wolframite InTaO4 in P2/c by SCAN => elastic constant C33 297 GPa, elastic constant C44 81.0 GPa, elastic constant C66 74.0 GPa
Ti6Pb2O in P-3m1 by r²SCAN => resistivity times mean free path along worst axis 31.2 ×10⁻¹⁶ Ω m²
BeLi2Se4Sn in I-4 by r²SCAN => static permittivity 8
(101)-oriented defect chalcopyrite Al2Te4Zn surface by r²SCAN (remark: may be polar) => surface energy 0.4 J/m²
Ca2AuBi in Fm-3m by LDA => lowest optical phonon at the zone centre (negative if imaginary) 35.95 cm⁻¹
antiperovskite GeOSr3 in Pnma, Tm on the Sr site, Wyckoff position 4c at (0.01, 0.25, 0.06), growth conditions giving the defect its lowest formation energy by r²SCAN+rVV10 with HSE06 band edges (remark: further charges may be stable) => formation energy with Fermi level at valence band top (charge +1) 0.51 eV, formation energy with Fermi level at valence band top (charge 0) 1.24 eV
Ba2H18Mg7 in P-1 by r²SCAN => energy above hull 0.0 meV/atom, cohesive energy 2.54 eV/atom, density 2.49 g/cm³
Hf2S3Se in Pm, under biaxial strain of -1.5% in the (100) plane by HSE06+D3 => lowest optical phonon at the zone centre (negative if imaginary) 59.60 cm⁻¹
PNO in Cc, +3% biaxial strain in the (001) plane by GGA-PBEsol => lowest optical phonon at the zone centre (negative if imaginary) 192.8 cm⁻¹, mean lattice thermal conductivity at 300 K 33.00 W/(m K), mean lattice thermal conductivity at 300 K with a single isotope of each element 33.03 W/(m K)
InS4SnZn in Imma by r²SCAN => shear modulus 26.6 GPa, Young's modulus 71.0 GPa, Poisson ratio 0.34, density 4.59 g/cm³, hydrostatic bulk modulus 71.7 GPa, universal anisotropy index 0.86
CaCr6S8 in R-3 by r²SCAN => nearest neighbours (Cr–S) 2.33 Å, nearest neighbours (Ca–S) 2.77 Å
F6GeLi2 in P321 by r²SCAN => hole mass (in the ab plane) 29 m_e, hole mass (along c) 15 m_e